DFT results

Formula	Space group	Case	Method	Frequency below which heat is carried in 100 nm grains (50%) [cm-1]	Frequency below which heat is carried in 100 nm grains (90%) [cm-1]
cubic rubidium nickel fluoride	Pm-3m	at 300 K	r²SCAN+U	96	245
La3NiGaS7	P6_3	at 600 K	r2SCAN	37	101
BaSrCuO3	C2/m	at 600 K	r2SCAN	71	274
InPO4 (indium phosphate)	Pnma	at 600 K	r2SCAN	77	281
Ba2CaBi2	Cmc2_1	at 600 K	r²SCAN+rVV10	28	59
Mg14NiMnO16	Pmmm	at 600 K	r²SCAN+U	145	386
Gd2SiO4Te	Pbcm	at 300 K	r2SCAN	66	248
La8O8Te3Se	P4/mmm	at 300 K	r2SCAN	80	349
T′-neodymium cuprate	-	at 300 K	r2SCAN	115	422
PdSnS	P2_13	at 600 K	r2SCAN	57	104
Cr2VO5	I4_1/amd	at 600 K	r²SCAN+U	125	322
Al4CON2	I-42m	at 300 K	r2SCAN	245	369